Computed values

Formula; Symmetry; System; Theory; Remark; Result; experiment
In2Ge2Te5; P1; -; r²SCAN+rVV10; -; "ρ_calc 5.59 g cm⁻³; energy above the convex hull of competing phases 67 meV per atom; E_coh 3.09 eV per atom"; -
AlFeO3; R3c; -; GAM; not the ground state; maximum spin magnetic moment on a single atom 4.024 Bohr magnetons; -
pyrite-type PtO2; -; -; HSE06 hybrid DFT; -; "high-frequency dielectric constant 8.92; refractive index 2.99; optical anisotropy Δn 0.000; optical reflectivity at photon energies below Eg 0.248; electronic polarisability 5.15 Å³ per formula unit"; -
HoPt2Si; Pnma; -; r2SCAN meta-GGA; -; bulk elastic modulus 163 GPa; -
C10H6Cu2N4; C2/c; -; r²SCAN+rVV10; -; "C11 14.0 GPa; C12 8.0 GPa; C13 12.0 GPa; C22 51.0 GPa; C23 14.0 GPa; C33 28.0 GPa"; -
LaAs2P3; P21/m; -; HSE06 hybrid DFT; -; "calculated minimum direct energy gap 0.78 eV; calculated SOC-corrected band gap 0.09 eV"; -
film of AgNb on SiO2; -; -; r²SCAN with HSE06 band edges; "a learned potential made the glass; doubtful"; p-type barrier height 5.44 eV; -
InGaN2; Pm; Sc_In (site 2 of 3), substituted fraction x = 1/6; vdW-DF3-opt2; -; ΔE_sub -3.44 eV; -
MgCd2PuO6; R3; -; r²SCAN+U; -; magnetization M 0.20 μ_B/atom; -
Be2N; R-3m; -; r²SCAN+D3; -; E_f -0.48 eV per atom; -
Cs2CoCl4; Pnma; -; r²SCAN+U+rVV10; -; "energy above the convex hull 0.0 meV per atom; ρ_calc 3.44 g cm⁻³"; density 3.34 g/cm³ (K2SO4 type, electron diffraction)
Mn3Pt4Au; Pmmm; -; r2SCAN meta-GGA; -; average volume per atom 15.2 A^3/atom; -
C4H7NO6P2S2; P-1; -; r²SCAN+rVV10; -; "C24 12.0 GPa; C25 9.3 GPa; C26 4.7 GPa; C34 6.2 GPa; C35 10.2 GPa; C36 1.5 GPa"; -
Y2NbIr3; P63/mmc; -; r2SCAN meta-GGA; metallic, and in good metals electrons carry most of the heat; "K/G 2.77; longitudinal sound velocity 4.67 km/s; shear wave velocity 2.31 km/s; average elastic wave velocity vm 2.59 km/s; θD 290 K; theoretical minimum κL 0.73 W m⁻¹ K⁻¹"; -
Ti3Sb; Pm-3n; P_Sb, substituted fraction x = 1/8; DFT (PBEsol); -; ΔE_sub -0.83 eV; -
CaSc3Al8; P3m1; -; r2SCAN meta-GGA; -; "Ca-site Vzz -0.42 ×10²¹ V/m²; calcium electric field gradient (EFG) asymmetry parameter 0.00; magnitude of the Ca quadrupole coupling constant 0.416 MHz; highest Ca NQR frequency 0.089 MHz"; -
IrF3 (0001) [R-3c] covered by Cu3Al (001) [Pmmn]; -; -; r²SCAN+rVV10; this method failed a lab check: work of separation; separation work 2.89 J m⁻²; -
GdOI; P4/nmm; -; r²SCAN+rVV10; -; "average atomic basin volume of gadolinium from Bader analysis 15.8 Å³; average atomic basin volume of oxygen from Bader analysis 12.6 Å³; average atomic basin volume of iodine from Bader analysis 43.7 Å³"; -
Co2TeO3Cl2; P21/m; free-standing 2D crystal, number of layers: 2; HSE06 hybrid DFT; -; maximum spin magnetic moment on a single atom 2.662 Bohr magnetons; -
orthorhombic SrRuO3; -; (010) surface plane; r2SCAN meta-GGA; -; surface energy 1.34 J m⁻²; -
NiPt3; Cmmm; -; r2SCAN meta-GGA; -; "number of electrons in occupied 3d states per Ni atom 8.7; mean energy of the filled nickel 3d states measured from the Fermi level -2.28 eV; number of electrons in occupied 5d states per Pt atom 9.0; mean energy of the filled platinum 5d states measured from the Fermi level -3.62 eV"; -
Ti2Se; P63/mmc; -3.6% biaxial (0001) strain at constant perpendicular cell length; HSE06 hybrid DFT; -; calculated electronic band gap 0.00 eV; -
CaCu2SnS4; I-42m; -; r2SCAN meta-GGA; -; "mn* parallel to the (001) plane 0.30 m_0; electron effective mass me* along the c direction 0.22 m_0"; -
SrPrCuSe3; Pnma; -; r²SCAN+rVV10; 4f levels left out; "energy above the convex hull 0.0 meV per atom; ρ_calc 5.71 g cm⁻³"; -